DFT (PBEsol) predicts that Nb6PdRu [No. 200] has a volume of the unit cell (Z = 1) of 134.1 Å³.

WC predicts that Ag2HgS4Si [No. 121] has a volume of the unit cell (Z = 2) of 349.3 Å³.

hybrid DFT (HSE06) predicts that PbPu [No. 65] has a volume of the unit cell of 115.8 Å³ and a number of formula units Z of 2.

SevenNet-0 (machine-learned potential) gives LaPdAs [I41md] a volume of the unit cell of 276.1 Å³ and a number of atoms in the cell of 12.

AM05 gives ClLa2N [No. 166] a volume of the unit cell (hexagonal axes) of 254.3 Å³ and a number of atoms in the cell of 12.

hybrid DFT (HSE06) gives Pb8S5SeTe2 [No. 10] a volume of the unit cell of 461.4 Å³ and a number of formula units Z of 1.

r2SCAN+rVV10 predicts that Br2Fr2I4Te [No. 139] has a volume of the unit cell (Z = 2) of 764.3 Å³.

DFT (PBEsol) gives GePt2Si [No. 11] a volume of the unit cell of 124.0 Å³ and a number of formula units Z of 2.

DFT (r2SCAN) predicts that La2SiZn [No. 225] has a volume of the unit cell of 412.8 Å³ and a number of formula units Z of 4.

DFT (r2SCAN) gives enargite (AsCu3S4) a volume of the unit cell (Z = 2) of 289.4 Å³ and a volume per atom of 18.09 Å³.

DFT (PBEsol) gives As3B4In4Sb5 [No. 25] a volume of the unit cell of 373.9 Å³ and a number of formula units Z of 1.

DFT (r2SCAN) gives chalcopyrite CdSnAs2 [I-42d] a volume of the unit cell of 454.0 Å³ and a number of formula units Z of 4.